Calculated properties

At the SevenNet-0 (machine-learned potential) level, CsMgCl3 (space group R-3m) shows a volume of the unit cell (hexagonal axes) of 1297 Å³ and a number of atoms in the cell of 45.
According to DFT-r2SCAN, kesterite-type Cu₂MgSnSe₄ has a unit cell volume (16 atoms) of 383.5 Å³.
At the DFT-r2SCAN level, Zr3TlO (space group Cmcm) shows a unit cell volume (Z = 4) of 370.2 Å³.
At the PBE+U level, MgGdPb (space group Pnma) shows a cell volume (Z = 4) of 326.3 Å³ and a volume per atom of 27.19 Å³.
According to MACE-MPA-0 (machine-learned potential), Ta₂Ti₃CN₄ (space group P3m1) has a unit cell volume of 104.6 Å³, a number of formula units Z of 1 and a volume per atom of 10.46 Å³.
According to PBE0, BaZnF₄ (space group Cmc2₁) has a cell volume (Z = 4) of 364.8 Å³ and a volume per atom of 15.20 Å³.
According to DFT-PBEsol, LuAgSe₂ (space group P2₁2₁2₁) has a unit-cell volume (Z = 4) of 365.5 Å³.
At the DFT-r2SCAN level, V47WN24 (space group Cm) shows a volume of the unit cell of 1495 Å³ and a number of atoms in the cell of 144.
At the MACE-MPA-0 (machine-learned potential) level, K₂SrNiN₆O₁₂ (space group Fm3̄) shows a cell volume of 1227 Å³ and a number of atoms in the cell of 88.
According to DFT-PBEsol, ScNbInC (space group P6̄m2) has a volume of the unit cell (8 atoms) of 130.6 Å³.
According to TM, KFeO₆Cl (space group P312) has a unit-cell volume of 114.8 Å³ and a number of formula units Z of 1.
According to DFT-PBEsol, YPO₄ (space group P6₂22) has a volume of the unit cell of 368.1 Å³, a number of atoms in the cell of 18 and a volume per atom of 20.45 Å³.